First-principles data

We ran PBEsol on HSE06 bands with spin–orbit coupling on ScInN2 in P3m1 and found that its isotropic average of the electron mobility at T = 300 K is 622.0 cm2/V·s, its basal-plane component of the electron mobility tensor at 300 K is 762.1 cm2/V·s, its μ_n (∥ c, T = 300 K) is 341.8 cm2/V·s, its μ_p at 300 K (isotropic average) is 16.76 cm2/V·s, its basal-plane μ_p at 300 K is 25.03 cm2/V·s and its hole drift mobility μ_p (∥ c, T = 300 K) is 0.211 cm2/V·s.

We ran PBEsol on HSE06 bands with spin–orbit coupling on NaInSe2 in R-3m and found that its isotropic average of the electron mobility at T = 300 K is 78.15 cm2/V·s, its basal-plane component of the electron mobility tensor at 300 K is 86.06 cm2/V·s, its μ_n (∥ c, T = 300 K) is 62.32 cm2/V·s, its μ_p at 300 K (isotropic average) is 10.43 cm2/V·s, its basal-plane μ_p at 300 K is 14.53 cm2/V·s and its hole drift mobility μ_p (∥ c, T = 300 K) is 2.226 cm2/V·s.

We ran PBEsol on HSE06 bands with spin–orbit coupling on c-BP (sheared by +3.38% between the [110] and [001] axes) and found that its isotropic average of the electron mobility at T = 300 K is 609.9 cm2/V·s and its μ_p at 300 K (isotropic average) is 3264 cm2/V·s. As measured, unstrained BP (F-43m) has an electron mobility of 40 cm²/(V s) (300 K) and a hole mobility of 500 cm²/(V s) (300 K, drift mobility, purest material).

When ScAlN2 in R3m (under uniaxial strain of +1% in the [1-100] direction) is calculated with PBEsol on HSE06 bands with spin–orbit coupling, the isotropic average of the electron mobility at T = 300 K is 41.27 cm2/V·s, the longitudinal electron mobility (parallel to stress, 300 K) is 28.36 cm2/V·s and the mean transverse electron mobility (⊥ to the loading axis, 300 K) is 47.72 cm2/V·s.

We ran PBEsol on HSE06 bands with spin–orbit coupling on cubic BN and found that its isotropic average of the electron mobility at T = 300 K is 1056 cm2/V·s and its μ_p at 300 K (isotropic average) is 319.3 cm2/V·s. Experiment gives it an electron mobility of 200 cm²/(V s) (zincblende, n-type, highest achieved, donor density 6e16 cm-3) and a hole mobility of 500 cm²/(V s) (cubic, 5e+18 carriers per cm³, Hall mobility, p-type).

When zinc-blende AlP in F-43m (sheared by +3.6% between the [110] and [001] axes) is calculated with PBEsol on HSE06 bands with spin–orbit coupling, the isotropic average of the electron mobility at T = 300 K is 485.7 cm2/V·s and the μ_p at 300 K (isotropic average) is 217.3 cm2/V·s. When unstrained AlP (zincblende, F-43m) is measured, the electron mobility is 80 cm²/(V s) (300 K, high-purity).